DFT results

Within r2SCAN, orthorhombic Ni6Be3C (nickel beryllium carbide) (Cmmm, #65) is found to have a cell volume V (40 atoms) of 366.4 Å³ and a volume per atom of 9.160 Å³.

rhombohedral Ge5S2Se2Te (R3m, #160) was studied in HSE06, where its cell volume V (hexagonal axes) equals 694.3 Å³ and its number of formula units Z equals 3.